DFT results

formula & space group & functional & remark & Pugh ratio (K/G) & longitudinal sound velocity v$_{L}$ [km/s] & v$_{t}$ [km/s] & average elastic wave velocity v$_{m}$ [km/s] & Debye temperature θ$_{D}$ [K] & κ$_{L}$,min [W m⁻¹ K⁻¹] \\
\hline
triclinic Na$_{2}$Cd$_{3}$(P$_{2}$O$_{7}$)$_{2}$ & P-1 & r2SCAN & - & 2.35 & 5.29 & 2.76 & 3.08 & 398 & 1.1 \\
orthorhombic Y$_{6}$RhS$_{4}$ & Cmcm & r2SCAN & metallic, and in good metals electrons carry most of the heat & 1.91 & 5.32 & 2.96 & 3.29 & 346 & 0.78 \\